DFT results

Li₃Mn₂NiO₆ (C2/m)
functional: PBE+U
magnetic moment: 0.00 μB per formula unit

dicesium hexachloroplutonate (P-3m1)
functional: HISS
magnetic moment: 4.00 μB/formula unit

As₂C₃Sc₈ (C2/m)
functional: r2SCAN
magnetic moment: 2.23 μB per formula unit

LiY2FeO6 (P21/c)
functional: PBE
magnetic moment per formula unit: 0.00 μB

YCu2ScTe4 (P2/m)
functional: PBE0
magnetic moment: 0.00 μB/formula unit

Fe3PtB2 (Fmm2)
functional: PBEsol
remark: another spin order may be lower
total magnetic moment: 6.30 μB per formula unit

Y5N (R-3m)
functional: r2SCAN
total spin moment per formula unit: 0.62 μB

Y₂Zn₁₇ (R-3m)
functional: r2SCAN
magnetic moment per formula unit: 0.00 μB

Al₂MoSe₄ (P-1)
functional: r2SCAN+rVV10
total magnetic moment: 0.00 μB per formula unit

AsBBa₃O₃ (P6₃/mmc)
functional: r2SCAN
total magnetic moment: 0.00 μB/formula unit

CoPt8 (I4/mmm)
functional: PBEsol
remark: doubtful: two programs disagree under PBEsol
magnetic moment: 3.91 μB/formula unit

HgPb₄ (R-3m)
functional: r2SCAN+rVV10
total magnetic moment per formula unit: 0.00 μ_B

Ge2TaO6 (C2)
functional: r2SCAN
total magnetic moment per formula unit: 0.00 μ_B

CrPb₄S₂Te₃ (I4mm)
functional: PBEsol
remark: another spin order may be lower
total magnetic moment per formula unit: 3.93 μ_B

nickel trifluoride (C2/c)
functional: r2SCAN+U
total magnetic moment: 1.0 μB per formula unit

N₃Nb₄ (P-3m1)
functional: PBEsol
total magnetic moment: 0.00 μB/formula unit

INdO (P4/nmm)
functional: MS0
remark: other calculations of this phase find no net moment
magnetic moment: 3.0 μB per formula unit

MoSe₆V₂ (P-6m2)
functional: rev-vdW-DF2
remark: another spin order may be lower
total spin moment: 1.66 μB per formula unit

InN₂Y (R-3m)
functional: r2SCAN
total magnetic moment per formula unit: 0.00 μB

CdPb₃Se₄ (Pm-3m)
functional: vdW-DF3-opt2
magnetic moment per formula unit: 0.00 μB

EuPd2Si2 (I4/mmm)
functional: revPBE
remark: in its own antiferromagnetic order
magnetic moment: 0.00 μB/formula unit

PtNi7 (C2/m)
functional: WC
remark: another spin order may be lower
magnetic moment per formula unit: 4.75 μB

Co₃CsO₈Pt (P6₃/mmc)
functional: r2SCAN
total magnetic moment per formula unit: 0.00 μ_B

BiMn₂Sb (R-3m)
functional: optB88-vdW
remark: another spin order may be lower
total magnetic moment: 7.77 μB per formula unit

BiFSn₂ (R-3m)
functional: r2SCAN+rVV10
net magnetic moment: 0.00 μB/formula unit

cesium hafnium chloride (Fm-3m)
functional: r2SCAN+U
total magnetic moment: 0.00 μB/formula unit

CaCs₂O₄Th (P2/m)
functional: r2SCAN
magnetic moment per formula unit: 0.00 μB

CePd2Al2 (P4/nmm)
functional: r2SCAN
remark: the magnetic order is undecided
magnetic moment per formula unit: 1.27 μB

Al₂PtSc (Cmcm)
functional: r2SCAN
net magnetic moment: 0.00 μB per formula unit

O₆ReV (Pm)
functional: r2SCAN
magnetic moment: 0.00 μB/formula unit

MnSiSb2 (P3m1)
functional: r2SCAN
remark: another spin order may be lower
total magnetic moment per formula unit: 3.78 μB

alpha-cesium antimony chloride (P-3m1)
functional: r2SCAN
magnetic moment: 0.00 μB per formula unit